DFT results

With HSE06, we obtain for substitutional yttrium on the gadolinium site (Y_Gd) in GdCoC (space group P42/mmc) (doped with 25% yttrium) a density of states within about 0.4 eV of the Fermi energy of 0.319 states/eV per atom, a spin polarization near the Fermi level of -32.68 %, a total magnetization of the cell of 28.66 μ_B and a maximum local spin moment of 6.978 μ_B.

Calculations on TiCu4Sn (space group F-43m) with r²SCAN yield a Ti local moment of 1.35 μ_B and a Cu local moment of 0.04 μ_B.